Task: estimate the r²SCAN with HSE06 band edges result for substitutional C on the N site in monoclinic Sr2NbN3 in C2/c (on the 4e position, fractional coordinates 0, 0.59, 0.25).
Answer: spectral width of the emission at room temperature (e⁻ capture, initial q = 0) 0.39 eV

Q: What does HSE06 give for substitutional Cl on the O site in amorphous SiO (atomic ratio Si:O = 33.3:66.7) (mean across sites) (remark: this method failed its lab check; a learned potential made the glass; HSE06 spreads holes too much in silica; only 3 of 6 sites gave a value)?
A: The Hubbard correlation energy U_eff of the center with charge 0 is -0.83 eV.

Task: estimate the r2SCAN result for hexagonal Mg3PdIn3Ge2 in P-62m.
Answer: ρλ along the worst axis 35.9 ×10⁻¹⁶ Ω m²

Q: What does r2SCAN give for monoclinic Sc3MgO in Pm?
A: The stiffness matrix element C44 is 20.7 GPa, the stiffness matrix element C55 is 42.0 GPa, the stiffness matrix element C66 is 31.9 GPa, the stiffness matrix element C15 is 5.6 GPa, the stiffness matrix element C25 is 2.5 GPa and the stiffness matrix element C35 is 4.2 GPa.

Task: estimate the r²SCAN+U result for monoclinic Cs2CrH4F10 in P21/c.
Answer: site-averaged Cr spin moment (incl. induced contributions) 2 Bohr magnetons

Q: What does r2SCAN give for hexagonal PaFeCoH6 in P-6m2?
A: The size of the spin moment per protactinium atom with spin-orbit interaction included is 0.50 Bohr magnetons, the size of the spin moment per iron atom with spin-orbit interaction included is 1.69 Bohr magnetons, the size of the spin moment per cobalt atom with spin-orbit interaction included is 0.34 Bohr magnetons and the net μ_spin (SOC) is 1.41 μB per formula unit.

Q: What does HSE03 give for VSnO2 in R-3m?
A: The net magnetization is 0.50 μB/atom.

Q: What does r2SCAN give for tetragonal BaCu5GaP2 in P4/mmm?
A: The atomic volume is 16.2 Å^3/atom.

Task: estimate the r²SCAN+rVV10 with HSE06 band edges result for P63/mmc GaSe(0001) on P63/mmc Al5C3N(0001).
Answer: valence band offset (GaSe relative to Al5C3N) -0.656 eV and conduction band offset (GaSe relative to Al5C3N) -1.16 eV

Q: What does r2SCAN give for monoclinic NaAlSe2 in C2 (uniaxially strained by -1.2% along [010])?
A: The lowest zone-centre optic mode frequency (negative when imaginary) is 52.79 cm⁻¹, the average high-frequency dielectric constant is 2.845 and the long-wavelength refractive index n∞ averaged over polarisation directions is 1.687.

Q: What does r²SCAN with HSE06 band edges give for a H interstitial in monoclinic AgInW2O8 in P2/c?
A: The zero-phonon line energy E_ZPL for capture of a hole by the defect with charge 0 is 2.80 eV, the Franck–Condon shift for hole capture at charge 0 is 0.71 eV, the mean phonon energy ħω for hole capture at q = 0 is 77 meV, the lower bound on the HR factor for hole capture at charge 0 is 9.3, the classical barrier for nonradiative hole capture in charge state 0 is 1.53 eV and the luminescence peak if a centre of charge 0 captures a hole radiatively is 2.09 eV.

Q: What does r²SCAN shifted to the HSE06 gap give for monoclinic Fr5OsO6 in C2/m?
A: The refractive index at 589 nm for light polarized at 36° to a is 1.79, the refractive index at 589 nm for light polarized at 30° to b is 2.03 and the refractive index at 589 nm for light polarized at 55° to a is 2.10.